Computed values

Ti6Ga2O(111) slab (Fm-3m), terminated by Ti3Ga over Ti3Ga, from the bulk band edges
functional: HSE06
surface electron affinity: 4.36 eV